InMgBr3 (Pm-3m, No. 221) by GAM => average electronic part of the relative permittivity 4.131, directionally averaged long-wavelength refractive index 2.033, ne − no 0.000
Zn3MgCd2Se6 (P1, No. 1) by DFT-PBEsol (remark: doubtful) => average electronic part of the relative permittivity 7.048, directionally averaged long-wavelength refractive index 2.655
PtSr2O4 (Cmmm, No. 65), in the Ca2PtO4 lattice by DFT-PBEsol (remark: doubtful) => average electronic part of the relative permittivity 4.436, directionally averaged long-wavelength refractive index 2.106
TaKF6 (Fm-3m, No. 225), in the TlTaF6 lattice by DFT-PBEsol => average electronic part of the relative permittivity 1.673, directionally averaged long-wavelength refractive index 1.293, ne − no 0.000
Al5P2AsBi2 (C2) by DFT-PBEsol (remark: doubtful) => average electronic part of the relative permittivity 12.09, directionally averaged long-wavelength refractive index 3.477
Zr3Si3N8 (R-3m, No. 166) by DFT-PBEsol => average electronic part of the relative permittivity 8.911, directionally averaged long-wavelength refractive index 2.985
ordered Hf0.5Zr0.5SiO4 (I-4m2, No. 119) by DFT-r2SCAN => average electronic part of the relative permittivity 3.792, directionally averaged long-wavelength refractive index 1.947, ne − no 0.052
CdBaAsF (P4/nmm, No. 129), ε_[001] = -0.75%, uniaxial by DFT-PBEsol (remark: doubtful) => average electronic part of the relative permittivity 8.592, directionally averaged long-wavelength refractive index 2.931
Ag3CuNa2Cl6 (C2, No. 5) by DFT-r2SCAN (remark: doubtful) => average electronic part of the relative permittivity 3.139, directionally averaged long-wavelength refractive index 1.772
ordered Au3Ta0.5Nb0.5S4 (P-4m2, No. 115) by DFT-PBEsol (remark: doubtful) => average electronic part of the relative permittivity 7.634, directionally averaged long-wavelength refractive index 2.763
BaAl2SiSe6 (P1) by DFT-PBEsol => average electronic part of the relative permittivity 6.532, directionally averaged long-wavelength refractive index 2.556
TiAg4Te4 (I-42m, No. 121) by DFT-PBEsol (remark: doubtful) => average electronic part of the relative permittivity 11.09, directionally averaged long-wavelength refractive index 3.330